DFT results

SevenNet-0 (machine-learned potential) gives Mg12Sc (I4/mmm) a C44 of 13.18 GPa and a Poisson's ratio (Hill) of 0.347.
r²SCAN with HSE06 band edges predicts that Ba vacancy in BaSr2O3 (Immm) has a ZPL (e⁻ capture at q = -1) of 2.97 eV, a reorganisation energy λ for electron capture by a centre of charge -1 of 0.76 eV, a mean phonon energy Eph for capture of an electron by the -1 charge state of 38 meV, a lower limit on the Huang–Rhys factor for electron capture by a center of charge -1 of 20.1, a classical energy barrier to non-radiative electron capture by the defect in charge state -1 of 1.62 eV and a PL peak position for radiative electron capture by the -1 charge state of 2.21 eV.
r²SCAN+rVV10 with HSE06 band edges gives the AlF3(01-12)/rhombohedral Al2O3(01-12) interface a valence band step from the substrate to the film of -2.10 eV and a conduction band step from the substrate to the film of 0.453 eV.
r²SCAN+rVV10 gives Cs2CeSnS4 (P2/m) a calculated direct band gap of 0.31 eV and a calculated band gap with SOC of 0.16 eV.
DFT (r2SCAN) gives FeAgGa (P4/nmm) an iron 3d density of states at the Fermi energy per eV per iron atom of 0.37, a silver 4d density of states at the Fermi energy per eV per silver atom of 0.042, a gallium 4s density of states at the Fermi energy per eV per gallium atom of 0.071 and a gallium 4p density of states at the Fermi energy per eV per gallium atom of 0.22.
DFT (r2SCAN) predicts that CuInHfSe3 (P21/m) has a me* along b of 0.40 m0, an electron effective mass m* parallel to the reciprocal axis a* of 0.85 m0 and an electron effective mass along c of 1.7 m0.
MS1 predicts that Co2CuNi2Al5 (Amm2) (remark: doubtful: it includes the strain energy of another functional's geometry) has an enthalpy of formation of -0.60 eV atom⁻¹.
DFT (r2SCAN) predicts that Au5In2Al (Cm) has a Vzz at the In nucleus of -7.48 ×10²¹ V/m², an electric field gradient asymmetry η at the indium nucleus of 0.51, a magnitude of the In quadrupole coupling constant of 140 MHz, a max. NQR freq. (In) of 22.8 MHz, a Vzz at the Al nucleus of 2.47 ×10²¹ V/m² and an electric field gradient asymmetry η at the aluminum nucleus of 0.84.